Computed values

At the DFT-r2SCAN level, rhombohedral Zr2Zn16Al (R3m, no. 160) shows a states at the Fermi level of 0.22 per eV per atom. According to DFT-r2SCAN, C14 MgIr2 has a states at the Fermi level of 0.73 per eV per atom. At the DFT-r2SCAN level, monoclinic RhGe13Si17P (Pm, no. 6) shows a states at the Fermi level of 0.046 per eV per atom. According to r2SCAN+U+rVV10, monoclinic KMoBr6 (C2/c, no. 15) has a states at the Fermi level of 0.088 per eV per atom. At the DFT-r2SCAN level, cubic CdPd3O4 (Pm-3n, no. 223) shows a states at the Fermi level of 0.14 per eV per atom. At the DFT-r2SCAN level, SrRh2As2 (I4/mmm) shows a states at the Fermi level of 0.63 per eV per atom. At the DFT-r2SCAN level, hexagonal Zr6Ga2Al (P-62m, no. 189) shows a states at the Fermi level of 0.72 per eV per atom. According to DFT-r2SCAN, tongbaite (chrome carbide) has a states at the Fermi level of 0.37 per eV per atom. According to r2SCAN+rVV10, monoclinic RhVTe4 (Cm, no. 8) has a states at the Fermi level of 0.49 per eV per atom. At the DFT-r2SCAN level, tetragonal Nb2RuPd (P4/mmm, no. 123) shows a states at the Fermi level of 0.82 per eV per atom. At the DFT-r2SCAN level, ScMn2 (Cmcm) shows a states at the Fermi level of 0.76 per eV per atom. According to DFT-r2SCAN, orthorhombic Ba2Pd4In5 (Fmmm, no. 69) has a states at the Fermi level of 0.49 per eV per atom. At the DFT-r2SCAN level, hexagonal La3CoGa3Sn2 (P-62m, no. 189) shows a states at the Fermi level of 0.40 per eV per atom. According to DFT-r2SCAN, tetragonal Cu4Au4Al3 (I4/mmm, no. 139) has a states at the Fermi level of 0.26 per eV per atom. According to DFT-r2SCAN, triclinic Pd2PtAu3 (P-1, no. 2) has a states at the Fermi level of 0.58 per eV per atom. At the r2SCAN+rVV10 level, SrPt2Bi2 (P4/nmm) shows a states at the Fermi level of 0.50 per eV per atom. According to DFT-r2SCAN, V6Cr5Co (Immm) has a states at the Fermi level of 0.61 per eV per atom. According to DFT-r2SCAN, tetragonal Pd2TaGa (P4/mmm, no. 123) has a states at the Fermi level of 0.56 per eV per atom. At the DFT-r2SCAN level, Sc2Mn4Cu3C3 (C2/c) shows a states at the Fermi level of 0.49 per eV per atom. According to DFT-r2SCAN, rhombohedral Hf2AuC (R-3m, no. 166) has a states at the Fermi level of 0.47 per eV per atom. At the DFT-r2SCAN level, cubic PtRh5Se8 (F-43m, no. 216) shows a states at the Fermi level of 0.64 per eV per atom. At the DFT-r2SCAN level, La2Rh2Sb (Immm) shows a states at the Fermi level of 0.45 per eV per atom. At the DFT-r2SCAN level, hexagonal Sc3RhIn3Si2 (P-62m, no. 189) shows a states at the Fermi level of 0.30 per eV per atom. According to r2SCAN+rVV10, hexagonal indium monotelluride (InTe) (P6_3/mmc, no. 194) has a states at the Fermi level of 0.31 per eV per atom. At the DFT-r2SCAN level, tetragonal Rh4Cu15Au (P4/mmm, no. 123) shows a states at the Fermi level of 0.64 per eV per atom. At the DFT-r2SCAN level, monoclinic Ti8C4Bi (C2/m, no. 12) shows a states at the Fermi level of 0.52 per eV per atom. According to DFT-r2SCAN, tetragonal MnNi12Si3 (P4/mmm, no. 123) has a states at the Fermi level of 0.61 per eV per atom. At the DFT-r2SCAN level, tetragonal Nb2MoPd (P4/mmm, no. 123) shows a states at the Fermi level of 0.89 per eV per atom. According to r2SCAN+U, trigonal Ba3CrSb2O9 (P-3m1, no. 164) has a states at the Fermi level of 0.077 per eV per atom. According to DFT-r2SCAN, orthorhombic CaIr5P2 (Immm, no. 71) has a states at the Fermi level of 0.49 per eV per atom. According to r2SCAN+rVV10, monoclinic SrLa3P4 (P2/c, no. 13) has a states at the Fermi level of 0.81 per eV per atom. At the r2SCAN+rVV10 level, monoclinic Ba2Sr3LaTe6 (C2/m, no. 12) shows a states at the Fermi level of 0.26 per eV per atom.